Computed values

trigonal ZnTcRe (space group P-3m1) by linear response in PBEsol => electron-phonon coupling strength 0.53